Sr2ZrIrO6 [Fm-3m] by r²SCAN → L* 43, CIE a* -1, yellowness (b*) -7, chroma C* 8